Simulation summary

Formula & Symmetry & Theory & Remark & net magnetic moment per f.u. [μB] \\
\hline
monoclinic niobium oxydichloride & No. 5 & r²SCAN+rVV10 & - & 0.00 \\
cubic Fe-Mo compound Fe$_5$Mo$_3$ & No. 229 & DFT (PBEsol) & another spin order may be lower & 9.69 \\
tetragonal cadmium zinc selenide CdZn$_4$Se$_5$ & No. 119 & r²SCAN+rVV10 & - & 0.00 \\
orthorhombic hafnium bismuth telluride Hf$_4$Bi$_3$Te & No. 59 & r²SCAN+rVV10 & - & 0.00 \\